Calculated properties

crystal & symmetry & system & method & largest screened d-shell local moment in the paramagnetic phase [μB] & largest instantaneous d-shell magnetic moment [μB] \\
\hline
tetragonal BaYMn$_4$P$_4$ & P4/mmm & antimony on the phosphorus site (4-fold site), substituted fraction x = 1/16 & PBEsol+DMFT & 2.068 & 2.677 \\